formula  symmetry  method  result
Cd3InAlS6  R3m  DFT (LDA)  cell volume (hexagonal axes, 33 atoms) 742.1 Å³
hexagonal yttrium orthophosphate  P6222  DFT-PBEsol  cell volume V (18 atoms) 253.3 Å³; volume per atom 14.07 Å³
MnTi2O4  I41/a  r2SCAN+U+rVV10  unit cell volume 323.1 Å³; number of formula units Z 4
BaCa2Zn2CdIn  R3m  PET-OMAD-S (machine-learned potential)  unit cell volume (hexagonal axes) 600.5 Å³; number of atoms in the cell 21; volume per atom 28.60 Å³
Sc2Au3Ag  P4mm  SCAN+rVV10  unit cell volume 107.1 Å³; number of atoms in the cell 6
CoSc(BO3)2  P21/c  r2SCAN+rVV10  unit-cell volume (20 atoms) 176.2 Å³
HfTaNbC3  I4mm  r2SCAN+D3(BJ)-ATM  cell volume V (12 atoms) 138.0 Å³
K2HgS2  I4/mmm  DFT (r2SCAN)  cell volume V 338.7 Å³; number of atoms in the cell 10